Within r2SCAN meta-GGA, V₃Si₂O₈ [Cmce] is found to have a conventional cell volume (52 atoms) of 520.0 Å³.
Sc₂Ga₃N₅ [P3m1] was studied in r2SCAN meta-GGA, where its cell volume equals 116.4 Å³ and its number of formula units Z equals 1.
Ga₂TeSe [Cm] was studied in MACE-MPA-0+D3(BJ) (machine-learned potential), where its volume of the conventional unit cell (24 atoms) equals 645.9 Å³.
zinc-blende GaAs [F-43m] was studied in PBE+D3, where its cell volume V equals 190.5 Å³ and its number of formula units Z equals 4.
Within HSE06 hybrid DFT, Li₃LaAs₂ [P3̄m1] is found to have a cell volume (6 atoms) of 114.2 Å³ and a volume per atom of 19.03 Å³.
Ca2Hf3O8 [C2/m] was studied in MACE-MPA-0 (machine-learned potential), where its unit-cell volume equals 373.8 Å³, its number of atoms in the cell equals 26 and its volume per atom equals 14.38 Å³.
DyNiSb₂ [P4/nmm] was studied in r2SCAN meta-GGA, where its unit cell volume (Z = 2) equals 176.4 Å³.
W₇Mo [P4̄m2] was studied in DFT (PBE), where its cell volume V equals 130.5 Å³ and its number of formula units Z equals 1.
KH2N [I-4] was studied in DFT (PBEsol), where its cell volume V equals 614.7 Å³ and its number of formula units Z equals 8.
Within SevenNet-l3i5 (machine-learned potential), niobium dioxyfluoride (NbO₂F) [P4/mmm] is found to have a cell volume (4 atoms) of 63.61 Å³.
Within r2SCAN meta-GGA, IrHg [P4/mmm] is found to have a cell volume (2 atoms) of 33.94 Å³.
Within PET-OMat-S (machine-learned potential), chromium(III) telluride (Cr₂Te₃) [R3̄] is found to have a volume of the conventional unit cell (hexagonal axes) of 759.9 Å³ and a number of atoms in the cell of 30.
Within TPSSh, RbVCl₆ [C2/m] (remark: doubtful: it relaxed to a cell whose proportions differ from the given one's by over 8%) is found to have a unit cell volume of 562.0 Å³, a number of atoms in the cell of 16 and a volume per atom of 35.13 Å³.
MnFe₂Ni₉ [Cmmm] was studied in MACE-MPA-0 (machine-learned potential), where its volume of the conventional unit cell equals 270.0 Å³ and its number of atoms in the cell equals 24.
Within SOGGA, Mn₂CoPb [F4̄3m] is found to have a cell volume of 226.2 Å³, a number of formula units Z of 4 and a volume per atom of 14.13 Å³.
NaCaVCl6 [P-31c] was studied in r2SCAN+U+rVV10, where its unit cell volume (Z = 2) equals 441.5 Å³.
Within PET-OMAD-S (machine-learned potential), Pb4Sn4S4Te3Se [I4/mmm] is found to have a conventional cell volume of 898.9 Å³ and a number of formula units Z of 2.
NiRhSn₄ [I4/mcm] was studied in r2SCAN meta-GGA, where its unit cell volume equals 469.4 Å³, its number of formula units Z equals 4 and its volume per atom equals 19.56 Å³.
Within SevenNet-l3i5 (machine-learned potential), InAlO₃ [Cm] is found to have a unit-cell volume of 238.3 Å³, a number of formula units Z of 4 and a volume per atom of 11.92 Å³.
zirconium titanate (ZrTiO₄) [P2₁/m] was studied in DFT (PBE), where its unit cell volume (12 atoms) equals 143.5 Å³ and its volume per atom equals 11.96 Å³.
Within DFT-LDA, MoCrC₂Se₂ [P2/m] is found to have a unit-cell volume (Z = 1) of 83.56 Å³ and a volume per atom of 13.93 Å³.
SnGe₁₂Si [R3m] was studied in GFN1-xTB (tight binding), where its unit-cell volume (hexagonal axes, Z = 3) equals 1037 Å³ and its volume per atom equals 24.70 Å³.
Within r2SCAN+D3(BJ), Zr₂TiSe₆ [P3̄1m] is found to have a cell volume of 219.0 Å³ and a number of atoms in the cell of 9.
EuPtAl₂Ga [Fmm2] was studied in MACE-MPA-0 (machine-learned potential), where its unit-cell volume equals 400.7 Å³, its number of atoms in the cell equals 20 and its volume per atom equals 20.04 Å³.